Task: estimate the r2SCAN+rVV10 result for Bi₃Te₄ [R3̄m].
Answer: imaginary part of the interband dielectric function at 3 eV 12 and imaginary part of the interband dielectric function at 5 eV 2.2

Q: What does r²SCAN give for AgSn₄ [P4/nbm]?
A: The imaginary part of the interband dielectric function at 0.5 eV is 134, the imaginary part of the interband dielectric function at 0.75 eV is 89, the imaginary part of the interband dielectric function at 1 eV is 55, the imaginary part of the interband dielectric function at 1.25 eV is 48, the imaginary part of the interband dielectric function at 1.5 eV is 39 and the imaginary part of the interband dielectric function at 2 eV is 23.

Task: estimate the r²SCAN result for BaCa₂Pd₂ [C2/m].
Answer: imaginary part of the interband dielectric function at 3 eV 6.1 and imaginary part of the interband dielectric function at 5 eV 3.1

Task: estimate the r²SCAN result for VFeCo [I4mm].
Answer: imaginary part of the interband dielectric function at 3 eV 28 and imaginary part of the interband dielectric function at 5 eV 7.3

Q: What does r²SCAN give for La₆Mg₅Ga [Cmmm]?
A: The imaginary part of the interband dielectric function at 0.5 eV is 45, the imaginary part of the interband dielectric function at 0.75 eV is 32, the imaginary part of the interband dielectric function at 1 eV is 34, the imaginary part of the interband dielectric function at 1.25 eV is 35, the imaginary part of the interband dielectric function at 1.5 eV is 29 and the imaginary part of the interband dielectric function at 2 eV is 19.

Task: estimate the r²SCAN result for PdAs [Pnma].
Answer: imaginary part of the interband dielectric function at 0.5 eV 91, imaginary part of the interband dielectric function at 0.75 eV 71, imaginary part of the interband dielectric function at 1 eV 39, imaginary part of the interband dielectric function at 1.25 eV 31, imaginary part of the interband dielectric function at 1.5 eV 22 and imaginary part of the interband dielectric function at 2 eV 16

Q: What does r²SCAN give for Ca2MgPd5Zn2 [P4/mbm]?
A: The imaginary part of the interband dielectric function at 0.5 eV is 50, the imaginary part of the interband dielectric function at 0.75 eV is 46, the imaginary part of the interband dielectric function at 1 eV is 31, the imaginary part of the interband dielectric function at 1.25 eV is 24, the imaginary part of the interband dielectric function at 1.5 eV is 19 and the imaginary part of the interband dielectric function at 2 eV is 12.

Task: estimate the r²SCAN result for orthorhombic CoTe2 [Pnnm].
Answer: imaginary part of the interband dielectric function at 0.5 eV 46, imaginary part of the interband dielectric function at 0.75 eV 32, imaginary part of the interband dielectric function at 1 eV 20, imaginary part of the interband dielectric function at 1.25 eV 15, imaginary part of the interband dielectric function at 1.5 eV 14 and imaginary part of the interband dielectric function at 2 eV 18

Task: estimate the r²SCAN result for La₂Ir₂Pt₂P₃ [I4̄m2].
Answer: imaginary part of the interband dielectric function at 0.5 eV 18, imaginary part of the interband dielectric function at 0.75 eV 12, imaginary part of the interband dielectric function at 1 eV 10, imaginary part of the interband dielectric function at 1.25 eV 18, imaginary part of the interband dielectric function at 1.5 eV 21 and imaginary part of the interband dielectric function at 2 eV 14

Q: What does r²SCAN give for Sc₂GaTe [Cmcm]?
A: The imaginary part of the interband dielectric function at 3 eV is 8.0 and the imaginary part of the interband dielectric function at 5 eV is 10.

Task: estimate the r2SCAN+rVV10 result for BiIn₄Te₃ [I4/mmm].
Answer: imaginary part of the interband dielectric function at 0.5 eV 21, imaginary part of the interband dielectric function at 0.75 eV 13, imaginary part of the interband dielectric function at 1 eV 8.3, imaginary part of the interband dielectric function at 1.25 eV 9.2, imaginary part of the interband dielectric function at 1.5 eV 13 and imaginary part of the interband dielectric function at 2 eV 20

Task: estimate the r²SCAN result for Sc₃AlC₄ [Immm].
Answer: imaginary part of the interband dielectric function at 3 eV 8.4 and imaginary part of the interband dielectric function at 5 eV 7.8

Task: estimate the r²SCAN result for Ca₂CuN [Cmcm].
Answer: imaginary part of the interband dielectric function at 0.5 eV 0.76, imaginary part of the interband dielectric function at 0.75 eV 0.32, imaginary part of the interband dielectric function at 1 eV 7.1, imaginary part of the interband dielectric function at 1.25 eV 21, imaginary part of the interband dielectric function at 1.5 eV 13 and imaginary part of the interband dielectric function at 2 eV 9.5

Q: What does r²SCAN give for Y₂PtCu₃Al₄ [P4̄m2]?
A: The imaginary part of the interband dielectric function at 0.5 eV is 80, the imaginary part of the interband dielectric function at 0.75 eV is 44, the imaginary part of the interband dielectric function at 1 eV is 33, the imaginary part of the interband dielectric function at 1.25 eV is 21, the imaginary part of the interband dielectric function at 1.5 eV is 18 and the imaginary part of the interband dielectric function at 2 eV is 9.1.

Task: estimate the r²SCAN result for Zr₁₂ZnAl₃ [P4/mmm].
Answer: imaginary part of the interband dielectric function at 0.5 eV 72, imaginary part of the interband dielectric function at 0.75 eV 63, imaginary part of the interband dielectric function at 1 eV 53, imaginary part of the interband dielectric function at 1.25 eV 40, imaginary part of the interband dielectric function at 1.5 eV 34 and imaginary part of the interband dielectric function at 2 eV 21

Q: What does r²SCAN give for SrCa₁₂Ag₆ [Im3̄]?
A: The imaginary part of the interband dielectric function at 0.5 eV is 78, the imaginary part of the interband dielectric function at 0.75 eV is 57, the imaginary part of the interband dielectric function at 1 eV is 28, the imaginary part of the interband dielectric function at 1.25 eV is 13, the imaginary part of the interband dielectric function at 1.5 eV is 11 and the imaginary part of the interband dielectric function at 2 eV is 5.4.